Hf13C8N3S3 [P3m1] was studied in r²SCAN, where its conventional cell volume (Z = 1) equals 367.7 Å³ and its volume per atom equals 13.62 Å³.